| Formula | Space group | Functional | Result |
|---|---|---|---|
| Na4MnNp3N8 | P-1, no. 2 | r²SCAN | sizes of spin moments (with spin-orbit coupling, Mn) 3.34 μB; net spin moment (with spin-orbit coupling) 5.84 μB per formula unit |
| Hf2Fe2Zn | Immm, no. 71 | r²SCAN | sizes of spin moments (with spin-orbit coupling, Fe) 1.88 μB |
| K4NpF10 | I4/m, no. 87 | r²SCAN | sizes of spin moments (with spin-orbit coupling, Np) 1.10 μB; net spin moment (with spin-orbit coupling) 0.90 μB per formula unit |
| Rb3Pu2Br8 | C2/m, no. 12 | r²SCAN+U | sizes of spin moments (with spin-orbit coupling, Pu) 5.04 μB; net spin moment (with spin-orbit coupling) 10.73 μB per formula unit |
| Tl2Mn2SbSe6 | C2/m, no. 12 | r²SCAN+rVV10 | sizes of spin moments (with spin-orbit coupling, Mn) 3.83 μB; sizes of spin moments (with spin-orbit coupling, Se) 0.14 μB; net spin moment (with spin-orbit coupling) 7.01 μB per formula unit |
| CaUGe2O7 | C2, no. 5 | r²SCAN+U | sizes of spin moments (with spin-orbit coupling, U) 1.57 μB; net spin moment (with spin-orbit coupling) 1.89 μB per formula unit |
| Ba4CoOs2O12 | R-3m, no. 166 | r²SCAN+U | sizes of spin moments (with spin-orbit coupling, Co) 2.64 μB; sizes of spin moments (with spin-orbit coupling, Os) 0.39 μB; net spin moment (with spin-orbit coupling) 1.13 μB per formula unit |
| Pu6VO12 | R-3, no. 148 | r²SCAN | sizes of spin moments (with spin-orbit coupling, Pu) 3.79 μB; sizes of spin moments (with spin-orbit coupling, V) 1.58 μB; net spin moment (with spin-orbit coupling) 28.11 μB per formula unit |
| NbV2W | P4/mmm, no. 123 | r²SCAN | sizes of spin moments (with spin-orbit coupling, V) 0.47 μB |
| Mn2SnCl6 | P-31m | r²SCAN+U+rVV10 | sizes of spin moments (with spin-orbit coupling, Mn) 4.49 μB |
| Sr2CeNpS6 | P21/c | r²SCAN+rVV10 | sizes of spin moments (with spin-orbit coupling, Np) 2.72 μB; net spin moment (with spin-orbit coupling) 2.86 μB per formula unit |
| CaSc2PaS6 | R3 | r²SCAN | sizes of spin moments (with spin-orbit coupling, Pa) 0.81 μB; net spin moment (with spin-orbit coupling) 0.92 μB per formula unit |
| FeAuAl2 | P4/mmm, no. 123 | r²SCAN | sizes of spin moments (with spin-orbit coupling, Fe) 2.25 μB |
| Fr2NbNiS4 | Fddd, no. 70 | r²SCAN+rVV10 | sizes of spin moments (with spin-orbit coupling, Ni) 0.82 μB |
| Ba2BiFeSe5 | Pnma, no. 62 | r²SCAN+rVV10 | sizes of spin moments (with spin-orbit coupling, Fe) 3.49 μB |
| Cu3(TeO3)2Cl2 | C2/m | r²SCAN+rVV10 | sizes of spin moments (with spin-orbit coupling, Cu) 0.62 μB |
| RbCa2NpBr8 | P2/m, no. 10 | r²SCAN+rVV10 | sizes of spin moments (with spin-orbit coupling, Np) 3.63 μB |
| FePa(PO4)2 | P-1, no. 2 | r²SCAN+U | sizes of spin moments (with spin-orbit coupling, Fe) 3.51 μB; sizes of spin moments (with spin-orbit coupling, Pa) 0.82 μB |
| RbLiPa2Te5 | I4/mcm, no. 140 | r²SCAN+rVV10 | sizes of spin moments (with spin-orbit coupling, Pa) 0.85 μB; net spin moment (with spin-orbit coupling) 1.86 μB per formula unit |
| FeTa2F12 | P-1, no. 2 | r²SCAN+U+rVV10 | sizes of spin moments (with spin-orbit coupling, Fe) 3.46 μB; net spin moment (with spin-orbit coupling) 4.00 μB per formula unit |
| NaNpMo2O8 | I-4 | r²SCAN | sizes of spin moments (with spin-orbit coupling, Np) 3.23 μB |
| SrCrAmO4 | I4mm, no. 107 | r²SCAN+U | sizes of spin moments (with spin-orbit coupling, Cr) 2.29 μB; sizes of spin moments (with spin-orbit coupling, Am) 5.19 μB |
| VPt12Sn3 | P4/mmm, no. 123 | r²SCAN | sizes of spin moments (with spin-orbit coupling, V) 1.48 μB; net spin moment (with spin-orbit coupling) 1.30 μB per formula unit |
| Ti4VIr5 | Pmmm, no. 47 | r²SCAN | sizes of spin moments (with spin-orbit coupling, V) 0.69 μB; net spin moment (with spin-orbit coupling) 0.45 μB per formula unit |
| Rb3BiNp2O9 | P-3m1, no. 164 | r²SCAN+U | sizes of spin moments (with spin-orbit coupling, Np) 1.03 μB |
| Sc6CrTe2 | P-62m, no. 189 | r²SCAN | sizes of spin moments (with spin-orbit coupling, Cr) 2.99 μB |
| Pu2(SO4)3 | C2/c | r²SCAN+U | sizes of spin moments (with spin-orbit coupling, Pu) 4.28 μB; net spin moment (with spin-orbit coupling) 9.71 μB per formula unit |
| Ag3UCl8 | C222, no. 21 | r²SCAN+U | sizes of spin moments (with spin-orbit coupling, U) 1.02 μB |
| NbIrP | Pnma, no. 62 | r²SCAN | sizes of spin moments (with spin-orbit coupling, Nb) 0.32 μB |
| Na2Ca3US6 | C2/m, no. 12 | r²SCAN | sizes of spin moments (with spin-orbit coupling, U) 1.80 μB |
| TlFeNpO6 | P-31c, no. 163 | r²SCAN+U | sizes of spin moments (with spin-orbit coupling, Fe) 3.95 μB; sizes of spin moments (with spin-orbit coupling, Np) 0.97 μB |
| In2CrTeO8 | Cmmm, no. 65 | r²SCAN | sizes of spin moments (with spin-orbit coupling, Cr) 1.70 μB |